Calculations on the barium manganese iron arsenide BaMnFeAs2 (I-4m2, tetragonal) with PBEsol+DMFT yield a maximum PM-phase persistent d-shell moment of 3.438 μB and a maximum equal-time d-shell moment of 3.624 μB.

Calculations on a neutral missing palladium atom in Co-Pd-Ni compound Co2PdNi (I-4m2, tetragonal) (32-atom cell) with PBEsol+DMFT yield a maximum PM-phase persistent d-shell moment of 1.711 μB and a maximum equal-time d-shell moment of 1.910 μB.

Calculations on C4NbSi2W (P3m1, trigonal) with PBEsol+DMFT yield a maximum PM-phase persistent d-shell moment of 0.099 μB, a maximum equal-time d-shell moment of 1.629 μB and a quasiparticle mass renormalisation of 1.024.

With PBEsol+DMFT, we obtain for RuCu4Ni4 (I4/mmm) a maximum PM-phase persistent d-shell moment of 0.654 μB, a maximum equal-time d-shell moment of 1.585 μB and a quasiparticle mass renormalisation of 1.863.

Calculations on the (001) surface plane of barium nickel antimonide BaNiSb (P213, cubic) (3.4 Å film) with PBEsol+DMFT yield a maximum PM-phase persistent d-shell moment of 0.803 μB and a maximum equal-time d-shell moment of 1.003 μB.

Calculations on the zirconium niobium aluminum carbide Zr3NbAl2C2 (P-6m2, hexagonal) with PBEsol+DMFT yield a maximum PM-phase persistent d-shell moment of 0.049 μB, a maximum equal-time d-shell moment of 1.702 μB and a quasiparticle mass renormalisation of 1.021.

With PBEsol+DMFT, we obtain for the Hf-Mn-Rh-Co compound HfMnRhCo (F-43m, cubic) a maximum PM-phase persistent d-shell moment of 3.836 μB and a maximum equal-time d-shell moment of 3.948 μB.

Calculations on TiIrBi (F-43m) (on the lattice of TiCoBi) with PBEsol+DMFT yield a maximum PM-phase persistent d-shell moment of 0.028 μB and a maximum equal-time d-shell moment of 1.564 μB.

With PBEsol+DMFT, we obtain for the Fe-Pt compound Fe2Pt (P-3m1, trigonal) (at 20 GPa) a maximum PM-phase persistent d-shell moment of 2.341 μB and a maximum equal-time d-shell moment of 2.622 μB.

With PBEsol+DMFT, we obtain for the Nb-Cr-Co compound Nb2CrCo (P4/mmm, tetragonal) a maximum PM-phase persistent d-shell moment of 0.495 μB, a maximum equal-time d-shell moment of 1.844 μB and a quasiparticle mass renormalisation of 1.492.

Calculations on Sr2Mn4Si3Ge (Amm2) with PBEsol+DMFT yield a maximum PM-phase persistent d-shell moment of 2.090 μB and a maximum equal-time d-shell moment of 2.702 μB.

With PBEsol+DMFT, we obtain for the Ta-W-Mo compound TaW2Mo5 (I4/mmm, tetragonal) a maximum PM-phase persistent d-shell moment of 0.066 μB, a maximum equal-time d-shell moment of 1.752 μB and a quasiparticle mass renormalisation of 1.067.

Calculations on the Ni-Cd compound Ni3Cd (P63/mmc, hexagonal) with PBEsol+DMFT yield a maximum PM-phase persistent d-shell moment of 0.276 μB, a maximum equal-time d-shell moment of 0.991 μB and a quasiparticle mass renormalisation of 2.247.

With PBEsol+DMFT, we obtain for TiSiO4 (titanium orthosilicate) (I-4, tetragonal) (-1.5% biaxial strain in the (001) plane) a maximum PM-phase persistent d-shell moment of 0.000 μB and a maximum equal-time d-shell moment of 1.203 μB.

With PBEsol+DMFT, we obtain for the titanium thallium bromide TiTlBr6 (R-3, rhombohedral) a maximum PM-phase persistent d-shell moment of 0.041 μB, a maximum equal-time d-shell moment of 1.350 μB and a quasiparticle mass renormalisation of 1.014.

Calculations on CoGe2 (cobalt digermanide) (I4/mcm, tetragonal) with PBEsol+DMFT yield a maximum PM-phase persistent d-shell moment of 0.118 μB, a maximum equal-time d-shell moment of 1.377 μB and a quasiparticle mass renormalisation of 1.244.